Simulation summary

InMn₄Zr₅ (P4/mmm) / DFT (r2SCAN) / interband ε2 at 3 eV: 13 / interband ε2 at 5 eV: 8.6
Ag₂IrMg₂ (I4/mmm) / DFT (r2SCAN) / Re(ε) at 633 nm: -14 / ε″(633 nm): 13
amorphous Hf70Sr30 oxide / r²SCAN+rVV10 (remark: a learned potential made the glass) / amorphous limit of thermal conductivity (Cahill–Pohl) at 300 K: 0.78 W m-1 K-1 / Cahill minimum lattice thermal conductivity κ_min at high temperature: 0.85 W m-1 K-1 / compressional wave velocity: 4.33 km s⁻¹ / vT: 2.29 km s⁻¹
VW (P4/nmm) / DFT (r2SCAN) / formation energy per atom: -0.06 eV/atom
AlCo₂Gd₆ (Immm) / DFT (r2SCAN) / stiffness coefficient c44: 25.0 GPa / stiffness coefficient c55: 22.0 GPa / stiffness coefficient c66: 33.7 GPa
AuSc₅ (C2/m) / DFT (r2SCAN) / atomic volume: 23.1 Å3/atom
HgMn₃S₂Se₂ (R3m) / DFT-PBEsol / formation energy per atom: -0.23 eV/atom
EuO₆SbTi (P312) / DFT (r2SCAN) / calculated Eg: 0.54 eV
B3 BeS / DD-RSH-CAM / calculated difference between the lowest direct and fundamental band gaps (E_dir − Eg) in DD-RSH-CAM: 2.75 eV
Ge₄PtS₃Te₂ (I4mm) / DFT (r2SCAN) / calculated Eg: 0.00 eV
ordered LiCl₀.₅I₀.₅ (I-42d) / PET-OMat-S (machine-learned potential) / formation energy per atom: -1.65 eV/atom
Rh6SiB3 (P21/m) / DFT (r2SCAN) / unscreened Drude plasma energy: 2.69 eV / minimum unscreened ħω_p over polarizations: 2.04 eV / energy of the lowest-lying plasmon: 21.56 eV / localized surface plasmon resonance quality factor −ε1/ε2 at 633 nm: 0.16 / solar absorptance at zero transmittance: 43 % / luminous transmittance of a 10 nm thick film: 33 %
O₄Pt₃ (Pm-3n), -0.5% uniaxial strain along [001] / DFT (r2SCAN) / density ρ: 12.26 g/cm^3 / mean NN distance: 1.981 Å / distance from oxygen to the closest atom in its first coordination shell: 1.980 Å / longest O bond length in the first coordination shell: 1.983 Å / mean transverse normal strain: 0.175 %; vs expt.: unstrained O4Pt3 (cubic): density 12.3 g/cm³
Co₂Ir₃ (R-3m) / DFT (r2SCAN) / average atomic basin volume of cobalt from Bader analysis: 10.2 Å³ / average atomic basin volume of iridium from Bader analysis: 15.0 Å³
GaPS₂Se₂ (P222) / r²SCAN+rVV10 and r²SCAN / wavenumber ν̃ of the most intense IR line: 264 cm^-1 / maximum IR mode intensity: 289 km/mol / total infrared absorption intensity: 1491 km/mol / highest infrared-active longitudinal optical mode frequency: 562 cm^-1
CaZnF4 (I41/a), electrons / r²SCAN with spin–orbit coupling / thermopower at 600 K for a doping level of 1e+18 cm⁻³: -512 uV/K / thermopower at 600 K for a doping level of 1e+19 cm⁻³: -316 uV/K / thermopower at 600 K for a doping level of 1e+20 cm⁻³: -138 uV/K
BaMnSi (P4/nmm) / r²SCAN+rVV10 / N_5d(EF) of Ba in states/(eV·Ba atom): 0.15 / N_3d(EF) of Mn in states/(eV·Mn atom): 0.16 / N_3p(EF) of Si in states/(eV·Si atom): 0.15
HfRu₂Si (Fm-3m), In(Si) center, in the growth that favours it most / r²SCAN with HSE06 band edges (remark: Its formation energy is below zero at every Fermi level, so either the crystal takes up this defect in bulk, or a competing phase that would limit it isn't listed) / defect formation enthalpy with the Fermi energy at midgap: -0.54 eV
La₂PdTe (Cmcm) / r²SCAN+rVV10 / atomic volume: 29.7 Å3/atom
C₁₀H₁₀N₄O₄S₂ (P2₁/c) / r²SCAN+rVV10 / energy above the convex hull: 183 meV per atom / E_coh per atom: 4.89 eV/atom / density ρ: 1.82 g/cm^3
ordered Ga₀.₅Al₁.₅BAs₃ (P3m1) / DFT-PBEsol / min. optical phonon freq. at Γ (imag. as negative): 43.73 cm^-1 / κl,avg (300 K): 21.16 W m-1 K-1 / κL perpendicular to c at 300 K: 24.61 W m-1 K-1 / mean phonon thermal conductivity κph at 300 K, excluding phonon-isotope scattering: 21.43 W m-1 K-1
InRhSn₂ (Cmcm) / DFT (r2SCAN) / CIELAB lightness: 81 / redness (a*): 0.00 / b* coordinate in CIELAB colour space: 2 / colour coordinate C* (CIELAB): 2
Al0.0625Ga0.9375As/In0.625Al0.375P on GaAs(110) / HSE06 with spin–orbit coupling / ΔEc (In₀.₆₂₅Al₀.₃₇₅P relative to Al₀.₀₆₂₅Ga₀.₉₃₇₅As): 0.140 eV / ΔEv (Al₀.₀₆₂₅Ga₀.₉₃₇₅As relative to In₀.₆₂₅Al₀.₃₇₅P): 0.561 eV / calculated Eg(Al₀.₀₆₂₅Ga₀.₉₃₇₅As): 1.377 eV / calculated Eg(In₀.₆₂₅Al₀.₃₇₅P): 2.078 eV
Y3ONS2 (C2/m), Y vacancy, site 4i at 0.2 0 0.67, in the growth that favours it most / r²SCAN with HSE06 band edges / E_f(q = +3, EF = E_VBM): 2.96 eV / E_f(q = +2, EF = E_VBM): 3.44 eV / E_f(q = +1, EF = E_VBM): 4.19 eV / E_f(q = 0, EF = E_VBM): 5.56 eV / E_f(q = -2, EF = E_VBM): 8.32 eV / E_f(q = -3, EF = E_VBM): 10.17 eV
InGa3N4 (P3m1), Sn on In's site, in equilibrium with the phases into which the crystal would decompose / r²SCAN with HSE06 band edges / E_f(q = +1, EF = E_VBM): -1.39 eV / E_f(q = 0, EF = E_VBM): 0.45 eV
Li₂PdSb(110) slab (F-43m), Li₂PdSb termination above Li₂PdSb / DFT (r2SCAN) / electron work function: 4.12 eV
AsMnO₆Sr₂ (I4/m), at 600 K / r²SCAN+U / 100 × F_cubic/F_harmonic at classical thermal displacements: 20 / % of heat-carrying phonon scattering from 4ph processes: 18 / percentage of κ_lat carried by phonon coherences: 25
IrPd₃Sc₄ (P4/mmm), Ag(Pd) center (14-fold site), 1 in 12 / r²SCAN+rVV10+SOC (remark: doubtful: it includes the strain energy of another functional's geometry) / substitution energy: 1.42 eV
RbCuMgS2 (Cmme) / hybrid DFT (HSE06) / calculated minimum direct energy gap: 3.42 eV / calculated Eg^SOC: 3.41 eV
Al₂AuCuSe₄ (I-42m) / hybrid DFT (HSE06) / calculated minimum direct energy gap: 1.35 eV / calculated Eg^SOC: 1.29 eV / calculated spin-orbit-corrected direct band-gap energy: 1.29 eV
Nb₃P₄ (C2/m) / r²SCAN+rVV10 / density ρ: 6.01 g/cm^3 / decomposition energy (negative if stable): 31 meV per atom / E_coh per atom: 5.88 eV/atom / total DOS at the Fermi energy: 0.17 per eV per atom
MgYIr4 (F-43m) / DFT-PBEsol / formation energy per atom: -0.50 eV/atom